DFT results

chalcopyrite magnesium silicon arsenide, holes
functional: PBEsol on HSE06 bands with spin–orbit coupling
drift mobility at 300 K: 450 cm²/(V s)
weighted mobility at 300 K: 100 cm²/(V s)
diffusion coefficient at 300 K: 12 cm²/s
momentum relaxation time at 300 K: 100 fs
acoustic branches share of resistance to nearest 5 percent: 5
conductivity mass at 300 K: 0.39 m_e